Computed values

Calculations on Sc3CrO6 (#148) with r2SCAN+U yield a cell volume V (hexagonal axes) of 681.6 Å³, a number of formula units Z of 6 and a volume per atom of 11.36 Å³.

With SCAN, we obtain for Be4RuGe (#216) a cell volume of 228.2 Å³ and a number of formula units Z of 4.

Calculations on TaVMo14 (Cmmm) with DFT-r2SCAN yield a cell volume V of 499.5 Å³ and a number of atoms in the cell of 32.

With DFT-PBEsol, we obtain for BeCu2GeS4 (#121) a conventional cell volume (16 atoms) of 269.3 Å³.